Computed values

RbSrTmBr₆ in #163 was studied in r2SCAN+rVV10 (remark: 4f levels left out), where its energy above the hull (EAH) equals 32 meV/atom and its mass density equals 3.96 g/cm^3.